1. Cd5SSeTe3 (space group R3m): Stillinger-Weber (force field) unit cell volume (hexagonal axes) 921.7 Å³, number of formula units Z 3, volume per atom 30.72 Å³
2. Zn$_2$RuLa$_5$ (space group Pbam): r2SCAN meta-GGA unit cell volume (16 atoms) 468.3 Å³, volume per atom 29.27 Å³